First-principles data

With r2SCAN+rVV10, we obtain for AuTlSb (Pna2₁) a density of states at the Fermi level with spin-orbit coupling of 0.18 per eV per atom.
Calculations on MgScCuZn (F-43m) with HSE (remark: doubtful: it includes the strain energy of another functional's geometry) yield a ΔHf of -0.26 eV/atom.
Calculations on EuLuF₅ (C2/c) with r²SCAN yield a net spin moment of 1.00 μ_B/atom.
With r²SCAN, we obtain for the (100) face of PdAl₃ (Pnma) (thickness t = 13.4 Å) an E_surf of 1.48 J/m^2.
With r²SCAN, we obtain for Y₂Mg₃In₃ (Pmmm) a real part of the dielectric function at 633 nm of -3.1 and an ε″(633 nm) of 25.
With HSE, we obtain for the (11-20) surface of SrIrCoO6 (P312) (10.1 Å film) (remark: doubtful) a surface ionization energy of 7.00 eV.
With TASK, we obtain for RbPN2 (Fd-3m) (remark: doubtful) a me* of 0.43 m_e.
Calculations on TlAmSe₂ (R-3m) with r2SCAN+rVV10 yield a largest spin magnetic moment in an atom-centered sphere of 6.03 μ_B.
With r2SCAN with HSE06 band edges, we obtain for a Zr₃Os gate on a-HfSiO₄ (remark: a learned potential made the glass; doubtful) a p-type Schottky barrier height of 4.799 eV.
Calculations on a Ti₂AlC(0001)/YSe(100) stack with r2SCAN+rVV10 yield a work of separation of 2.17 J/m^2, a shortest distance across the interface of 2.60 angstrom and a ΔΦ (Ti₂AlC relative to YSe) of 2.06 eV.
Calculations on the (10-11) surface of BaGa4O7 (P63/m) (ending in half a plane of O over Ba (out of BaO2), 2 O (out of BaO2), Ga, Ga, O, half a plane of O and Ga) with r²SCAN yield an E_surf of 1.32 J/m^2.
Calculations on BaSr₂Ti₂O₇ (I4/mmm) with r²SCAN yield a ΔHf of -3.37 eV/atom.
With r2SCAN+rVV10 with HSE06 band edges, we obtain for a Te monovacancy (V_Te) in ordered Mg₀.₂₅Hg₀.₇₅Te (P-43m) (growth conditions most conducive to defect formation) (remark: further charges may be stable) a defect formation energy with EF halfway between the VBM and CBM of 1.36 eV.
Calculations on TiPdPtCu (F-43m) with r²SCAN yield a Fermi-level density of states of 0.58 per eV per atom.
Calculations on holes in Cd₂ZnS₃ (Imm2) with HSE06+SOC yield a Seebeck coefficient S at T = 900 K and doping concentration 1e+18 cm⁻³ of 733 μV/K, a Seebeck coefficient S at T = 900 K and doping concentration 1e+19 cm⁻³ of 535 μV/K, a Seebeck coefficient S at T = 900 K and doping concentration 1e+20 cm⁻³ of 340 μV/K and a Seebeck coefficient S at T = 900 K and doping concentration 1e+21 cm⁻³ of 162 μV/K.
Calculations on Y₂GaSbO₇ (Imma) with r²SCAN yield a K0 of 192 GPa.
With r2SCAN+rVV10, we obtain for AgPtCl₆ (C2/c) a magnitude of the spin contribution to the silver magnetic moment in the presence of SOC of 0.35 μ_B.
With MACE-MPA-0 (machine-learned potential), we obtain for CsGaCl₃ (Pm-3m) (remark: without LO-TO splitting) an ω_max(Γ) of 155 cm^-1.
With r²SCAN, we obtain for MgSe (R3m) (uniaxial strain ∥ [1-100]: +1%) a lowest q = 0 optical phonon frequency ν_opt (minus sign if imaginary) of 52.58 cm^-1, an ε∞ (isotropic average) of 4.238 and a direction-averaged n(0) of 2.059. When unstrained MgSe (rock salt, Fm-3m) is measured, the refractive index is 2.44 (at 589 nm). When unstrained MgSe (rock-salt, Fm-3m) is measured, the electronic permittivity is 5.95.
With r2SCAN with HSE06 band edges, we obtain for the interface between K and GaSb(110) (remark: this method failed a lab check: a barrier's change between two contacts on one III–V crystal; this method failed a lab check: a barrier's change between two nitrides or other such compounds on Si or Ge) an n-type Schottky barrier height of 0.0468 eV and a p-type Schottky barrier height of 0.491 eV.
With HSE06+SOC, we obtain for the Al₀.₅₆₂₅Ga₀.₄₃₇₅As/AlAs heterojunction (substrate: In₀.₅Al₀.₅P(001)) a ΔEc (AlAs relative to Al₀.₅₆₂₅Ga₀.₄₃₇₅As) of -0.219 eV, a ΔEv (Al₀.₅₆₂₅Ga₀.₄₃₇₅As relative to AlAs) of 0.265 eV, a computed band gap of Al₀.₅₆₂₅Ga₀.₄₃₇₅As of 1.933 eV and a computed band gap of AlAs of 1.979 eV.
With r2SCAN+rVV10, we obtain for the (112) face of double perovskite La₂MgZrO₆ an E_surf of 1.45 J/m^2.
Calculations on Ta₂PdSi₂ (Immm) (keeping the Zr₂PdSi₂ lattice) with r2SCAN+SOC yield a N(E) within ~0.2 eV of EF of 0.257 states/eV per atom.
With r2SCAN+SOC, we obtain for CoGeON (P4/mmm) a Co orbital moment for magnetization along the c axis of 0.045 μ_B and a Co orbital moment for magnetization along [110] of 0.090 μ_B.
With HSE06+SOC, we obtain for holes in SrGeWO₆ (P312) a Seebeck coefficient S at T = 900 K and doping concentration 1e+18 cm⁻³ of 905 μV/K, a Seebeck coefficient S at T = 900 K and doping concentration 1e+19 cm⁻³ of 707 μV/K, a Seebeck coefficient S at T = 900 K and doping concentration 1e+20 cm⁻³ of 509 μV/K and a Seebeck coefficient S at T = 900 K and doping concentration 1e+21 cm⁻³ of 311 μV/K.
Calculations on InGaO₃ (R-3) with r²SCAN yield an optical dielectric constant of 4.28, an ionic contribution to the dielectric constant of 9.14, a refraction index of 2.07, a birefringence of 0.026, a below-bandgap Fresnel reflectance of 0.121 and an αe of 6.94 Å³ per formula unit.
Calculations on Al₂Te₃ (Imm2) (start: r²SCAN) with GW (G₀W₀@r2SCAN) yield a computed band gap Eg of 2.20 eV. When Al2Te3 (phase not stated) is measured, the band gap is 2.4 eV.
Calculations on TiGe (Cmcm) with r²SCAN yield a plasma frequency along the a axis of 2.8 eV, a plasma energy ħω_p in the b direction of 2.7 eV and an ωp (E ∥ c) of 3.0 eV.
Calculations on holes in ordered BeTe₀.₅Se₀.₅ (P-4m2) with HSE06+SOC yield a Seebeck coefficient S at room temperature and doping concentration 1e+18 cm⁻³ of 366 μV/K, a Seebeck coefficient S at room temperature and doping concentration 1e+19 cm⁻³ of 188 μV/K, a Seebeck coefficient S at room temperature and doping concentration 1e+20 cm⁻³ of 90 μV/K and a Seebeck coefficient S at room temperature and doping concentration 1e+21 cm⁻³ of 32 μV/K.
Calculations on SrPtGa₂Si (I4mm) with GGA-PBEsol yield a lowest q = 0 optical phonon frequency ν_opt (minus sign if imaginary) of 98.57 cm^-1, an ab-plane electron-phonon resistivity at room temperature of 19.23 μΩ cm, a phonon contribution to the c-axis resistivity at room temperature of 20.71 μΩ cm, a total EPC strength λ of 0.491 and an electron mean free path at room temperature of 7.182 nm.
Calculations on In substituting for Sn (site 2 of 3) in La2Pd3TiSn4 (C222) (1 in 12) with SevenNet-0 (machine-learned potential) yield a substitution energy of 0.18 eV.
Calculations on LuOBr (R-3m) with r2SCAN+rVV10 yield a G of 24 GPa and a Young's modulus of 60 GPa.